r2SCAN meta-GGA run on Al2Ga3Hf (#65) finished: wavelength (dip in reflectance) = 550 nm, reflectance (dip in reflectance) = 63 %
r2SCAN meta-GGA run on AgErSn (#186) finished: wavelength (dip in reflectance) = 400 nm, reflectance (dip in reflectance) = 44 %
r2SCAN meta-GGA run on triiron aluminide (Fe3Al) (#139) finished: wavelength (dip in reflectance) = 450 nm, reflectance (dip in reflectance) = 51 %
r2SCAN meta-GGA run on AlInTi6 (#187) finished: wavelength (dip in reflectance) = 720 nm, reflectance (dip in reflectance) = 50 %
r2SCAN meta-GGA run on ClLa3N2 (#194) finished: wavelength (dip in reflectance) = 530 nm, reflectance (dip in reflectance) = 8 %
r2SCAN meta-GGA run on Ir2LaP2 (#139) finished: wavelength (dip in reflectance) = 420 nm, reflectance (dip in reflectance) = 35 %
r2SCAN meta-GGA run on Sr2MgRh4Sb3 (P-4m2) finished: wavelength (dip in reflectance) = 660 nm, reflectance (dip in reflectance) = 51 %
r2SCAN meta-GGA run on Al10Os2Yb (#63) finished: wavelength (dip in reflectance) = 740 nm, reflectance (dip in reflectance) = 51 %
r2SCAN meta-GGA run on Au8Zn (#139) finished: wavelength (dip in reflectance) = 460 nm, reflectance (dip in reflectance) = 38 %
r2SCAN meta-GGA run on Ca3GaZn2 (#123) finished: wavelength (dip in reflectance) = 600 nm, reflectance (dip in reflectance) = 53 %
r2SCAN meta-GGA run on AsBa2Pt6Zn (#12) finished: wavelength (dip in reflectance) = 720 nm, reflectance (dip in reflectance) = 47 %
r2SCAN meta-GGA run on Eu2H6Ni (#139) finished: wavelength (dip in reflectance) = 620 nm, reflectance (dip in reflectance) = 12 %
r2SCAN meta-GGA run on TiAl3-type Ga3Nb finished: wavelength (dip in reflectance) = 550 nm, reflectance (dip in reflectance) = 51 %
r2SCAN meta-GGA run on CaGa2 (#74) finished: wavelength (dip in reflectance) = 670 nm, reflectance (dip in reflectance) = 53 %
r2SCAN meta-GGA run on Ni2RuZr3 (#123) finished: wavelength (dip in reflectance) = 440 nm, reflectance (dip in reflectance) = 44 %
r²SCAN+rVV10 run on AgTe (#12) finished: wavelength (dip in reflectance) = 680 nm, reflectance (dip in reflectance) = 30 %
r2SCAN meta-GGA run on Mg2Sn2Sr (#11) finished: wavelength (dip in reflectance) = 730 nm, reflectance (dip in reflectance) = 46 %
r2SCAN meta-GGA run on Ni2RuTi3 (#123) finished: wavelength (dip in reflectance) = 610 nm, reflectance (dip in reflectance) = 43 %
r2SCAN meta-GGA run on In2RuSc2 (#139) finished: wavelength (dip in reflectance) = 430 nm, reflectance (dip in reflectance) = 57 %
r2SCAN meta-GGA run on HgLaRh (#63) finished: wavelength (dip in reflectance) = 430 nm, reflectance (dip in reflectance) = 48 %
r²SCAN+U run on CoCu6O8 (#225) finished: wavelength (dip in reflectance) = 640 nm, reflectance (dip in reflectance) = 15 %
r2SCAN meta-GGA run on In5Rh (#140) finished: wavelength (dip in reflectance) = 420 nm, reflectance (dip in reflectance) = 60 %
r2SCAN meta-GGA run on Ni5Sc4Y (#123) finished: wavelength (dip in reflectance) = 530 nm, reflectance (dip in reflectance) = 36 %
r²SCAN+rVV10 run on Ba2Bi2La2P (#139) finished: wavelength (dip in reflectance) = 430 nm, reflectance (dip in reflectance) = 35 %